compound	symmetry	case	method	largest long-lived local moment along one axis in paramagnetic DMFT [μB]	largest instantaneous local magnetic moment along one axis from DMFT [μB]
VO2	P4/nmm	double counting: following, bands: r2scan, kelvin: 600	r2SCAN+DMFT at 600 K, paramagnetic	1.00	1.59